First-principles data

Q: What does HSE06 hybrid DFT give for ZnTe in P6$_{4}$22, #181 (ε$_{biax}$ = +2.4% in the (11$\bar{2}$0) plane, all other strains zero)?
A: The lowest optical phonon at the zone centre (negative if imaginary) is 50.30 cm⁻¹.